Simulation summary

Task: estimate the DFT-HSE06 result for Er<sub>Mg</sub> in MgEr<sub>2</sub>Se<sub>4</sub> (Fd-3m) (remark: 4f levels left out).
Answer: transition level above valence band (+1/0) 2.15 eV and transition level below conduction band (+1/0) 0.03 eV

Q: What does r2SCAN with HSE06 band edges give for C on O's site in Bi2(SO4)(TeO3)2 (C2/c) (site 8f at 0.2 0.39 0.01) (remark: further charges may be stable)?
A: The transition level above valence band (+4/+3) is 2.01 eV, the transition level below conduction band (+4/+3) is 2.93 eV, the transition level above valence band (+3/+2) is 2.03 eV, the transition level below conduction band (+3/+2) is 2.91 eV, the transition level above valence band (+2/-2) is 2.81 eV and the transition level below conduction band (+2/-2) is 2.13 eV.

Task: estimate the DFT-r2SCAN result for the Ba<sub>Hf</sub>-Ba<sub>Hf</sub> associate in monoclinic HfO<sub>2</sub> (remark: a lower state of Ba_Hf–Ba_Hf(+1) may be missing).
Answer: transition level above valence band (+1/0) 0.10 eV

Task: estimate the DD-RSH-CAM result for V<sub>F</sub> in AgSrSF (P4/nmm) (remark: The perfect crystal gains by a distortion that a defect or a carrier set off in another calculation, so it is probably unstable at 0 K, and these numbers are for the undistorted form).
Answer: transition level above valence band (+1/0) 3.11 eV and transition level below conduction band (+1/0) 0.01 eV